Calculated properties

When ZnSeO4 [Pmn21] is calculated with r2SCAN, the calculated direct gap E_g^dir is 3.23 eV.
When cubic Ce2Lu2O7 [Fd-3m, #227] is calculated with HSE06, the calculated direct gap E_g^dir is 2.86 eV.
We ran HSE06 on monoclinic KNa2TlI4 [P2/m, #10] and found that its calculated direct gap E_g^dir is 4.05 eV, its calculated band gap in the presence of spin-orbit coupling is 3.55 eV and its calculated spin-orbit-corrected direct band-gap energy is 3.69 eV.
When tetragonal Pb2ZrTiO6 (PZT 50/50) [P4mm, #99] is calculated with HSE06, the calculated direct gap E_g^dir is 3.91 eV and the calculated band gap in the presence of spin-orbit coupling is 3.20 eV.
When orthorhombic Sr2Si [Pnma] is calculated with HSE06, the calculated direct gap E_g^dir is 0.82 eV and the calculated band gap in the presence of spin-orbit coupling is 0.82 eV.
We ran HSE06 on monoclinic Ag2GeF6 (silver hexafluorogermanate) [P21/c, #14] and found that its calculated direct gap E_g^dir is 3.99 eV, its calculated band gap in the presence of spin-orbit coupling is 3.85 eV and its calculated spin-orbit-corrected direct band-gap energy is 3.85 eV.
We ran HSE06 on tetragonal RbK2ZnCl5 [I4/mcm, #140] and found that its calculated direct gap E_g^dir is 5.85 eV and its calculated band gap in the presence of spin-orbit coupling is 5.70 eV.
When triclinic Li2SnP6O18 [P1, #1] is calculated with r2SCAN, the calculated direct gap E_g^dir is 4.74 eV and the calculated band gap in the presence of spin-orbit coupling is 4.69 eV.
When Li3In2(PO4)3 [P21/c] is calculated with HSE06, the calculated direct gap E_g^dir is 5.97 eV and the calculated band gap in the presence of spin-orbit coupling is 5.86 eV.
When zinc-blende indium(III) antimonide is calculated with HSE06, the calculated direct gap E_g^dir is 0.37 eV, the calculated band gap in the presence of spin-orbit coupling is 0.10 eV and the calculated spin-orbit-corrected direct band-gap energy is 0.10 eV. Measurements on InSb (F-43m) find a band gap of 0.17 eV (ZnS type, 298 K) and a band gap of 0.18 eV (zincblende, 298 K).
We ran HSE06 on gamma-barium pentafluoroaluminate and found that its calculated direct gap E_g^dir is 9.79 eV and its calculated band gap in the presence of spin-orbit coupling is 9.80 eV.
We ran HSE06 on monoclinic Na2CaPuSe4 [P2/m, #10] and found that its calculated direct gap E_g^dir is 1.49 eV.